Simulation summary

NaLiSi₂O₅·2H₂O (space group C2/c), p-type transport / HSE06 + SOC / absolute Seebeck coefficient S(T = 900 K) at doping level N = 1e+18 cm⁻³: 823 μV/K / absolute Seebeck coefficient S(T = 900 K) at doping level N = 1e+19 cm⁻³: 625 μV/K / absolute Seebeck coefficient S(T = 900 K) at doping level N = 1e+20 cm⁻³: 426 μV/K / absolute Seebeck coefficient S(T = 900 K) at doping level N = 1e+21 cm⁻³: 226 μV/K
Rb₂GeS₃ (space group C2/m), Sb at the Ge position, in the growth that favours it most / r2SCAN+rVV10 with HSE06 band edges / defect formation energy E^f for a mid-gap Fermi level: 1.01 eV